DFT results

crystal & symmetry & functional & remark & result \\
\hline
Sn$_6$Ge$_2$TeSe$_7$ & #139 & DFT (r2SCAN) & - & cell volume 852.6 Å³; number of formula units Z 2 \\
TaCrCoPt & P2/m & DFT-PBEsol & - & unit cell volume 53.23 Å³; number of formula units Z 1; volume per atom 13.31 Å³ \\
BaSrHf2O6 & Cmcm & DFT (r2SCAN) & - & unit cell volume 566.0 Å³; number of formula units Z 4 \\
Ac$_3$GaN & #221 & r2SCAN+rVV10 & - & unit cell volume 146.2 Å³; number of formula units Z 1; volume per atom 29.23 Å³ \\
Ba$_2$MgIr$_4$Ge$_4$ & #63 & r2SCAN+rVV10 & - & cell volume (44 atoms) 910.4 Å³ \\
YRu$_2$GeAs & #107 & HSE03 & - & volume of the unit cell 173.4 Å³; number of atoms in the cell 10 \\
Ga$_4$NAs$_3$ & #156 & DFT-PBEsol & - & unit-cell volume (8 atoms) 158.0 Å³ \\
BiSeCl & #59 & HSE06+D3 & - & unit cell volume (Z = 2) 182.9 Å³ \\
Ba2MnSnSe5 & Cmc21 & r2SCAN+rVV10 & - & unit-cell volume (Z = 4) 1032 Å³ \\
CoPt$_2$Ni$_2$ & #44 & DFT-PBEsol & - & unit cell volume (Z = 2) 124.8 Å³ \\
SnMoSe$_4$ & #8 & rev-vdW-DF2 & - & unit cell volume (Z = 2) 278.4 Å³ \\
NbAl2 & Pmmn & optPBE-vdW & - & volume of the unit cell 103.7 Å³; number of formula units Z 2 \\
CsRbNiBi$_2$ & #63 & DFT-PBEsol & - & cell volume 719.4 Å³; number of atoms in the cell 20 \\
Ca$_7$BeMn$_8$Te$_8$O$_{48}$ & #1 & r2SCAN+U & - & volume of the conventional unit cell (Z = 1) 882.7 Å³ \\
CaNi$_3$Al$_2$ & #191 & r2SCAN+rVV10 & - & volume of the conventional unit cell (Z = 1) 88.50 Å³; volume per atom 14.75 Å³ \\
Sb$_2$O$_3$ & #43 & DFT-PBE & doubtful & unit cell volume 1071 Å³; number of atoms in the cell 40 \\